{"formula": "MoS4W", "sg": "P-6m2", "xc": "optB88-vdW", "conventional cell volume [Å³]": 110.8, "number of formula units Z": 1}
{"formula": "GeTe2", "sg": "P-3m1", "xc": "SCAN+rVV10", "conventional cell volume [Å³]": 79.95, "number of formula units Z": 1, "volume per atom [Å³]": 26.65}
{"formula": "MgAgAs-type AuScSn", "xc": "GGA-PBEsol", "unit cell volume (12 atoms) [Å³]": 264.5}
{"formula": "CuLuO3", "sg": "Pnma", "xc": "HSE", "cell volume V (20 atoms) [Å³]": 219.6, "volume per atom [Å³]": 10.98}